DFT results

| formula | space group | theory | unit cell volume (Z = 1) [Å³] |
|---|---|---|---|
| PtAl7 | P2/m, No. 10 | r2SCAN | 123.4 |